Calculated properties

Crystal & Space group & Functional & λ$_{dip}$ (reflectance) [nm] & Reflectance at the dip [%] \\
\hline
Ti$_{9}$C$_{2}$O$_{4}$ & P-3c1, #165 & r2SCAN meta-GGA & 490 & 46 \\
intermetallic SrAg$_{4}$Bi$_{2}$ & R-3m, #166 & r2SCAN meta-GGA & 440 & 46 \\
ordered CaAu$_{2}$In$_{0.5}$Ga$_{1.5}$ & P-4m2, #115 & r2SCAN meta-GGA & 700 & 61 \\
calcium gold silicide CaAuSi & P6$_{3}$/mmc, #194 & r2SCAN meta-GGA & 550 & 48 \\